Simulation summary

- orthorhombic PrPS (Pnma): r²SCAN zz component of the P electric-field-gradient tensor in its principal axis system -11.1 ×10²¹ V/m², EFG asymmetry (P) 0.67
- monoclinic Ca2Mo2Si2C (C2/m): r²SCAN zz component of the Ca electric-field-gradient tensor in its principal axis system -0.25 ×10²¹ V/m², EFG asymmetry (Ca) 0.45, magnitude of C_Q(Ca) 0.249 MHz, highest Ca NQR frequency 0.052 MHz, zz component of the Mo electric-field-gradient tensor in its principal axis system -6.89 ×10²¹ V/m², EFG asymmetry (Mo) 0.28
- BaHgNiF6 (P-31c): r2SCAN+U zz component of the F electric-field-gradient tensor in its principal axis system -6.19 ×10²¹ V/m², EFG asymmetry (F) 0.51
- VAs (Cmcm): r²SCAN zz component of the V electric-field-gradient tensor in its principal axis system 1.58 ×10²¹ V/m², EFG asymmetry (V) 1, magnitude of C_Q(V) 1.98 MHz, highest V NQR frequency 0.379 MHz, zz component of the As electric-field-gradient tensor in its principal axis system 1.34 ×10²¹ V/m², EFG asymmetry (As) 0.02
- orthorhombic ScHf2Zn2 (Cmcm): r²SCAN zz component of the Sc electric-field-gradient tensor in its principal axis system -2.26 ×10²¹ V/m², EFG asymmetry (Sc) 0.46, magnitude of C_Q(Sc) 12.0 MHz, highest Sc NQR frequency 2.52 MHz
- monoclinic Ag2GeF6 (P21/c): r²SCAN zz component of the Ag electric-field-gradient tensor in its principal axis system -2.68 ×10²¹ V/m², EFG asymmetry (Ag) 0.74, zz component of the Ge electric-field-gradient tensor in its principal axis system -0.41 ×10²¹ V/m², EFG asymmetry (Ge) 0.85, magnitude of C_Q(Ge) 1.94 MHz, highest Ge NQR frequency 0.304 MHz
- monoclinic SnGeS3 (P21/c): r2SCAN+rVV10 zz component of the Sn electric-field-gradient tensor in its principal axis system -13.4 ×10²¹ V/m², EFG asymmetry (Sn) 0.18, zz component of the Ge electric-field-gradient tensor in its principal axis system 3.03 ×10²¹ V/m², EFG asymmetry (Ge) 0.46, magnitude of C_Q(Ge) 14.3 MHz, highest Ge NQR frequency 2.35 MHz
- tetragonal Cs2OsBr2Cl4 (I4/mmm): r2SCAN+rVV10 zz component of the Cs electric-field-gradient tensor in its principal axis system 2.13 ×10²¹ V/m², EFG asymmetry (Cs) 0.82, magnitude of C_Q(Cs) 0.177 MHz, highest Cs NQR frequency 0.035 MHz, zz component of the Br electric-field-gradient tensor in its principal axis system 38.7 ×10²¹ V/m²
- orthorhombic EuNbO3 (Imma): r²SCAN zz component of the Eu electric-field-gradient tensor in its principal axis system -6.30 ×10²¹ V/m², EFG asymmetry (Eu) 0.48, magnitude of C_Q(Eu) 137 MHz, highest Eu NQR frequency 39.6 MHz, zz component of the Nb electric-field-gradient tensor in its principal axis system -0.64 ×10²¹ V/m², EFG asymmetry (Nb) 0.23
- Ba3CaTa2O9 (P-3m1): r²SCAN zz component of the Ca electric-field-gradient tensor in its principal axis system -1.28 ×10²¹ V/m², EFG asymmetry (Ca) 0.00, magnitude of C_Q(Ca) 1.27 MHz, highest Ca NQR frequency 0.272 MHz, zz component of the Ta electric-field-gradient tensor in its principal axis system 4.75 ×10²¹ V/m², EFG asymmetry (Ta) 0.00
- cubic Tl6VBr8 (Fm-3m): r2SCAN+U+rVV10 zz component of the Tl electric-field-gradient tensor in its principal axis system 7.87 ×10²¹ V/m², EFG asymmetry (Tl) 0.48, zz component of the V electric-field-gradient tensor in its principal axis system 0.00 ×10²¹ V/m²
- Nb2Cr3Mn (P63/mmc): r²SCAN zz component of the Nb electric-field-gradient tensor in its principal axis system 0.75 ×10²¹ V/m², EFG asymmetry (Nb) 0.40, magnitude of C_Q(Nb) 5.77 MHz, highest Nb NQR frequency 0.949 MHz, zz component of the Cr electric-field-gradient tensor in its principal axis system 0.96 ×10²¹ V/m², EFG asymmetry (Cr) 0.57
- cubic Cs2KIrI6 (Fm-3m): r2SCAN+rVV10 zz component of the Cs electric-field-gradient tensor in its principal axis system 0.00 ×10²¹ V/m², zz component of the K electric-field-gradient tensor in its principal axis system 0.00 ×10²¹ V/m², zz component of the Ir electric-field-gradient tensor in its principal axis system 0.00 ×10²¹ V/m², zz component of the I electric-field-gradient tensor in its principal axis system 58.7 ×10²¹ V/m², EFG asymmetry (I) 0.00, magnitude of C_Q(I) 977 MHz
- Cu2C5NH4SCl (Pc): r²SCAN zz component of the N electric-field-gradient tensor in its principal axis system -6.08 ×10²¹ V/m², EFG asymmetry (N) 0.05, magnitude of C_Q(N) 3.00 MHz, highest N NQR frequency 2.29 MHz, zz component of the S electric-field-gradient tensor in its principal axis system 17.1 ×10²¹ V/m², EFG asymmetry (S) 0.38
- monoclinic LiSrAmTeO6 (Pc): r²SCAN zz component of the Li electric-field-gradient tensor in its principal axis system -0.032 ×10²¹ V/m², EFG asymmetry (Li) 0.45, magnitude of C_Q(Li) 0.031 MHz, highest Li NQR frequency 0.016 MHz, zz component of the Sr electric-field-gradient tensor in its principal axis system 5.63 ×10²¹ V/m², EFG asymmetry (Sr) 0.60
- Pb2NiCl6 (P21/c): r2SCAN+U+rVV10 zz component of the Pb electric-field-gradient tensor in its principal axis system -6.79 ×10²¹ V/m², EFG asymmetry (Pb) 0.73, zz component of the Ni electric-field-gradient tensor in its principal axis system -1.47 ×10²¹ V/m², EFG asymmetry (Ni) 0.80, magnitude of C_Q(Ni) 5.76 MHz, highest Ni NQR frequency 3.17 MHz